Calculated properties

When CdBeSeTe (#160) is calculated with PBEsol+D3(BJ), the unit cell volume (hexagonal axes, 12 atoms) is 288.1 Å³ and the volume per atom is 24.01 Å³.
When La₂Au₂Cu₃Pt (#8) is calculated with PBEsol, the unit cell volume (Z = 2) is 306.5 Å³ and the volume per atom is 19.15 Å³.
When Y₂BiSbS₆ (#6) is calculated with r²SCAN, the unit cell volume (10 atoms) is 238.2 Å³ and the volume per atom is 23.82 Å³.
We ran PBEsol on WMn2AlB4 (Pmmm) and found that its cell volume (8 atoms) is 72.43 Å³.